According to r²SCAN, the 121Sb Mössbauer spectrum of Zr2Sb (Pnma) has a Sb Mössbauer isomer shift with respect to InSb of 2.25 mm/s, a quadrupole coupling eQV_zz at the Sb site of -3.57 mm/s, a Sb-site V_zz of 8.15 ×10²¹ V/m² and an EFG asymmetry parameter η at the Sb site of 0.35.
According to r2SCAN+rVV10, the 121Sb Mössbauer spectrum of Rb3YSb2Se6 (C2/m) has a Sb Mössbauer isomer shift with respect to InSb of -8.35 mm/s, a quadrupole coupling eQV_zz at the Sb site of 0.51 mm/s, a Sb-site V_zz of -1.16 ×10²¹ V/m² and an EFG asymmetry parameter η at the Sb site of 0.01.
At the r2SCAN+rVV10 level, the 121Sb Mössbauer spectrum of Zn2Sn2SbAs3 (C2) shows a Sb Mössbauer isomer shift with respect to InSb of 0.14 mm/s, a quadrupole coupling eQV_zz at the Sb site of 11.84 mm/s, a Sb-site V_zz of -27.0 ×10²¹ V/m² and an EFG asymmetry parameter η at the Sb site of 0.59.
At the r²SCAN level, the 121Sb Mössbauer spectrum of pyrargyrite (Ag3SbS3) (R3c) shows a Sb Mössbauer isomer shift with respect to InSb of -3.89 mm/s, a quadrupole coupling eQV_zz at the Sb site of 10.27 mm/s, a Sb-site V_zz of -23.4 ×10²¹ V/m² and an EFG asymmetry parameter η at the Sb site of 0.00.
At the r²SCAN level, the 121Sb Mössbauer spectrum of Cu2FeSbO6 (P1) shows a Sb Mössbauer isomer shift with respect to InSb of 7.29 mm/s, a quadrupole coupling eQV_zz at the Sb site of 1.34 mm/s, a Sb-site V_zz of -3.05 ×10²¹ V/m² and an EFG asymmetry parameter η at the Sb site of 0.57.
According to r2SCAN+rVV10, the 121Sb Mössbauer spectrum of La4SnSbTe2 (P2/m) has a Sb Mössbauer isomer shift with respect to InSb of 1.18 mm/s, a quadrupole coupling eQV_zz at the Sb site of -0.95 mm/s, a Sb-site V_zz of 2.18 ×10²¹ V/m² and an EFG asymmetry parameter η at the Sb site of 0.55.
At the r2SCAN+rVV10 level, the 121Sb Mössbauer spectrum of IrSbBr6 (C2) shows a Sb Mössbauer isomer shift with respect to InSb of -9.75 mm/s, a quadrupole coupling eQV_zz at the Sb site of -2.35 mm/s, a Sb-site V_zz of 5.37 ×10²¹ V/m² and an EFG asymmetry parameter η at the Sb site of 0.10.
At the r2SCAN+rVV10 level, the 121Sb Mössbauer spectrum of BaSrCu2Sb2 (P-3m1) shows a Sb Mössbauer isomer shift with respect to InSb of 1.83 mm/s, a quadrupole coupling eQV_zz at the Sb site of 3.42 mm/s, a Sb-site V_zz of -7.80 ×10²¹ V/m² and an EFG asymmetry parameter η at the Sb site of 0.00.
According to r²SCAN, the 121Sb Mössbauer spectrum of CdSbAsO6 (P-31c) has a Sb Mössbauer isomer shift with respect to InSb of 7.92 mm/s, a quadrupole coupling eQV_zz at the Sb site of -2.86 mm/s, a Sb-site V_zz of 6.52 ×10²¹ V/m² and an EFG asymmetry parameter η at the Sb site of 0.00.
At the r²SCAN level, the 121Sb Mössbauer spectrum of Co5SbO8 (C2/c) shows a Sb Mössbauer isomer shift with respect to InSb of 6.89 mm/s, a quadrupole coupling eQV_zz at the Sb site of 0.69 mm/s, a Sb-site V_zz of -1.57 ×10²¹ V/m² and an EFG asymmetry parameter η at the Sb site of 0.53.
At the r²SCAN level, the 121Sb Mössbauer spectrum of CaCuSbSe3 (P21/m) shows a Sb Mössbauer isomer shift with respect to InSb of -8.34 mm/s, a quadrupole coupling eQV_zz at the Sb site of 2.87 mm/s, a Sb-site V_zz of -6.55 ×10²¹ V/m² and an EFG asymmetry parameter η at the Sb site of 0.35.
At the r²SCAN level, the 121Sb Mössbauer spectrum of TlPb2SbO6 (C2/c) shows a Sb Mössbauer isomer shift with respect to InSb of 7.59 mm/s, a quadrupole coupling eQV_zz at the Sb site of 2.65 mm/s, a Sb-site V_zz of -6.05 ×10²¹ V/m² and an EFG asymmetry parameter η at the Sb site of 0.80.
At the r2SCAN+rVV10 level, the 121Sb Mössbauer spectrum of CaCd2Sb2 (P-3m1) shows a Sb Mössbauer isomer shift with respect to InSb of 0.94 mm/s.
At the r2SCAN+rVV10 level, the 121Sb Mössbauer spectrum of RbSnSb (R3m) shows a Sb Mössbauer isomer shift with respect to InSb of -0.27 mm/s, a quadrupole coupling eQV_zz at the Sb site of 5.88 mm/s, a Sb-site V_zz of -13.4 ×10²¹ V/m² and an EFG asymmetry parameter η at the Sb site of 0.00.
According to r²SCAN, the 121Sb Mössbauer spectrum of KMo2SbO8 (P-1) has a Sb Mössbauer isomer shift with respect to InSb of -5.52 mm/s, a quadrupole coupling eQV_zz at the Sb site of 13.86 mm/s, a Sb-site V_zz of -31.6 ×10²¹ V/m² and an EFG asymmetry parameter η at the Sb site of 0.19.
According to r²SCAN, the 121Sb Mössbauer spectrum of schafarzikite-type NiSb2O4 has a Sb Mössbauer isomer shift with respect to InSb of -2.68 mm/s, a quadrupole coupling eQV_zz at the Sb site of 16.76 mm/s, a Sb-site V_zz of -38.2 ×10²¹ V/m² and an EFG asymmetry parameter η at the Sb site of 0.14.
At the r²SCAN level, the 121Sb Mössbauer spectrum of ZrTiSbP (P63mc) shows a Sb Mössbauer isomer shift with respect to InSb of 1.07 mm/s, a quadrupole coupling eQV_zz at the Sb site of 2.97 mm/s, a Sb-site V_zz of -6.77 ×10²¹ V/m² and an EFG asymmetry parameter η at the Sb site of 0.00.
At the r2SCAN+rVV10 level, the 121Sb Mössbauer spectrum of KAu2SbS4 (I222) shows a Sb Mössbauer isomer shift with respect to InSb of 1.29 mm/s, a quadrupole coupling eQV_zz at the Sb site of -0.48 mm/s, a Sb-site V_zz of 1.10 ×10²¹ V/m² and an EFG asymmetry parameter η at the Sb site of 0.85.
According to r²SCAN, the 121Sb Mössbauer spectrum of BiZrSbO6 (P-31c) has a Sb Mössbauer isomer shift with respect to InSb of 8.13 mm/s, a quadrupole coupling eQV_zz at the Sb site of -1.22 mm/s, a Sb-site V_zz of 2.79 ×10²¹ V/m² and an EFG asymmetry parameter η at the Sb site of 0.00.
According to r²SCAN, the 121Sb Mössbauer spectrum of ZrFe4Sb (F-43m) has a Sb Mössbauer isomer shift with respect to InSb of 2.42 mm/s and a quadrupole coupling eQV_zz at the Sb site of 0.00 mm/s.
At the r2SCAN+rVV10 level, the 121Sb Mössbauer spectrum of Tl3BiSb2Te6 (C2/m) shows a Sb Mössbauer isomer shift with respect to InSb of -6.75 mm/s.
According to r2SCAN+rVV10, the 121Sb Mössbauer spectrum of Ba6Sb2PSe (P21/c) has a Sb Mössbauer isomer shift with respect to InSb of 0.92 mm/s, a quadrupole coupling eQV_zz at the Sb site of 2.52 mm/s, a Sb-site V_zz of -5.76 ×10²¹ V/m² and an EFG asymmetry parameter η at the Sb site of 0.82.
At the r2SCAN+rVV10 level, the 121Sb Mössbauer spectrum of Y2Sb (I4/mmm) shows a Sb Mössbauer isomer shift with respect to InSb of 1.97 mm/s, a quadrupole coupling eQV_zz at the Sb site of -0.33 mm/s, a Sb-site V_zz of 0.76 ×10²¹ V/m² and an EFG asymmetry parameter η at the Sb site of 0.00.
At the r²SCAN level, the 121Sb Mössbauer spectrum of ordered GaSb0.125As0.875 (F-43m) shows a Sb Mössbauer isomer shift with respect to InSb of 1.19 mm/s and a quadrupole coupling eQV_zz at the Sb site of 0.00 mm/s.